With r²SCAN, we obtain for AlB2N3 (Cmc21, no. 36) a unit cell volume of 173.6 Å³, a number of atoms in the cell of 24 and a volume per atom of 7.231 Å³.
With PBEsol, we obtain for NbRuC (P4/nmm, no. 129) a unit cell volume of 72.34 Å³ and a number of formula units Z of 2.
Calculations on ordered MgTe0.75Se0.25 (Pmm2, no. 25) with r2SCAN+rVV10 yield a unit cell volume of 251.1 Å³ and a number of atoms in the cell of 8.
With r2SCAN+rVV10, we obtain for Pr2Pt2Te (R-3m, no. 166) a unit cell volume (hexagonal axes, 15 atoms) of 407.6 Å³ and a volume per atom of 27.17 Å³.
Calculations on Ni7Pd9 (I4/mmm, no. 139) with HSE06 (remark: doubtful) yield a unit cell volume of 444.4 Å³ and a number of atoms in the cell of 32.
Calculations on TlIO3 (R3m, no. 160) with r2SCAN+rVV10 yield a unit cell volume (hexagonal axes, Z = 3) of 266.7 Å³.
With r²SCAN, we obtain for Fe6Ge5 (C2/m, no. 12) a unit cell volume (Z = 4) of 579.5 Å³.
Calculations on AuBiO2 (P21/m, no. 11) with AM05 yield a unit cell volume of 138.7 Å³ and a number of formula units Z of 2.
Calculations on KF2H (P63/mmc, no. 194) with TM yield a unit cell volume (Z = 2) of 134.3 Å³.
Calculations on FeOCl-type ZrNCl with LDA yield a unit cell volume (Z = 2) of 111.4 Å³ and a volume per atom of 18.56 Å³.
Calculations on Ba2ScNbO6 (P4/mmm, no. 123) with SevenNet-0 (machine-learned potential) yield a unit cell volume (Z = 1) of 145.6 Å³.
Calculations on BaCuSb3 (Cmcm, no. 63) with r2SCAN+rVV10 yield a unit cell volume (20 atoms) of 554.8 Å³.
Calculations on AgCuCdGeSeS3 (P1, no. 1) with SOGGA yield a unit cell volume of 170.0 Å³ and a number of formula units Z of 1.
Calculations on Hf2ZrN4 (I-42d) with r²SCAN yield a unit cell volume of 304.9 Å³ and a number of atoms in the cell of 28.
With PBEsol, we obtain for RbCsSc2S4 (P-6m2, no. 187) a unit cell volume of 193.3 Å³ and a number of formula units Z of 1.
With rev-vdW-DF2, we obtain for 1T-NbSe2 (P-3m1, no. 164) a unit cell volume of 64.62 Å³ and a number of atoms in the cell of 3.